First-principles data

Sc2MnAg in P4/mmm / DFT (r2SCAN) / logarithmic volume derivative of the magnetic moment: 0.49 / bulk modulus B: 73.4 GPa